Computed values

At the r²SCAN level, a Si interstitial defect in Sc3Ge2 [P4/mbm] (remark: with a doubt in its output) shows an E_bind (single Si interstitial) of -0.69 eV.

According to r²SCAN, a Si interstitial defect in Co5Ga [C2/m] (remark: with the framework broken) has an E_bind (single Si interstitial) of -2.33 eV.